First-principles data

SrPbHfNbO6 (space group P4/nmm, no. 129) by r2SCAN → volume of the unit cell (Z = 2) 271.8 Å³